r2SCAN+rVV10 gives Ti3Ta6C7Br2 in P3m1 a theoretical density of 10.52 g/cm3, an E_hull (compound itself excluded from the hull) of 32 meV atom⁻¹, a cohesive energy (E_coh) of 7.68 eV per atom and a DOS at the Fermi level of 0.27 per eV per atom. rev-vdW-DF2 gives Ge2HF7 in R3m a theoretical density of 2.83 g/cm3 and an E_hull (compound itself excluded from the hull) of 84 meV atom⁻¹. When V6O13 (monoclinic, C2/m) is measured, the density is 3.9 g/cm³. r²SCAN predicts that V6O13 in Fmmm has a theoretical density of 3.97 g/cm3, an E_hull (compound itself excluded from the hull) of 11 meV atom⁻¹, a cohesive energy (E_coh) of 6.00 eV per atom and a DOS at the Fermi level of 0.28 per eV per atom. r²SCAN predicts that monoclinic MoNb4Eu5O20 in C2/c, #15 has a theoretical density of 6.54 g/cm3, an E_hull (compound itself excluded from the hull) of -24 meV atom⁻¹, a cohesive energy (E_coh) of 6.41 eV per atom and a DOS at the Fermi level of 0.61 per eV per atom. GGA-PBE predicts that KBiS2 in Fd-3m has a theoretical density of 4.70 g/cm3 and a cohesive energy (E_coh) of 3.17 eV per atom. r²SCAN predicts that 2H-WSeS in P63mc has a theoretical density of 8.04 g/cm3, an E_hull (compound itself excluded from the hull) of 8 meV atom⁻¹ and a cohesive energy (E_coh) of 5.23 eV per atom. r²SCAN gives orthorhombic YEuBrF4 in Pmma, #51 a theoretical density of 4.99 g/cm3, an E_hull (compound itself excluded from the hull) of 84 meV atom⁻¹ and a cohesive energy (E_coh) of 5.48 eV per atom. r²SCAN predicts that orthorhombic FeCaOSe in Pnma, #62 has a theoretical density of 4.22 g/cm3, an E_hull (compound itself excluded from the hull) of 45 meV atom⁻¹ and a cohesive energy (E_coh) of 4.86 eV per atom. Measurements on Li3N (hexagonal, P6/mmm) find a density of 1.27 g/cm³ (298 K). GGA-PBEsol gives beta-Li3N in P63/mmc a theoretical density of 1.72 g/cm3. r²SCAN predicts that CsCu3O2 in P-3m1 has a theoretical density of 4.68 g/cm3, an E_hull (compound itself excluded from the hull) of -13 meV atom⁻¹ and a cohesive energy (E_coh) of 3.83 eV per atom. r²SCAN gives tetragonal CdPt2Sm2 in P4/mbm, #127 a theoretical density of 11.66 g/cm3, an E_hull (compound itself excluded from the hull) of 10 meV atom⁻¹ and a DOS at the Fermi level of 0.69 per eV per atom. r²SCAN gives tetragonal ReHfBa2O6 in P4/mmm, #123 a theoretical density of 8.79 g/cm3, an E_hull (compound itself excluded from the hull) of 23 meV atom⁻¹ and a cohesive energy (E_coh) of 6.48 eV per atom. r2SCAN+U predicts that orthorhombic AlNiBO4 in Imma, #74 has a theoretical density of 4.85 g/cm3. r²SCAN predicts that PuNi3-type Fe3Th has a theoretical density of 10.13 g/cm3, an E_hull (compound itself excluded from the hull) of 54 meV atom⁻¹, a cohesive energy (E_coh) of 4.93 eV per atom and a DOS at the Fermi level of 0.91 per eV per atom. r²SCAN gives tetragonal Nd2O2Te (neodymium oxytelluride) in I4/mmm, #139 a theoretical density of 6.98 g/cm3 and an E_hull (compound itself excluded from the hull) of -186 meV atom⁻¹. Measurements on BaIF (P4/nmm) find a density of 5.45 g/cm³ (Eu-doped). r²SCAN predicts that matlockite-type barium fluoroiodide in P4/nmm, #129 has a theoretical density of 5.34 g/cm3, an E_hull (compound itself excluded from the hull) of -65 meV atom⁻¹ and a cohesive energy (E_coh) of 4.59 eV per atom.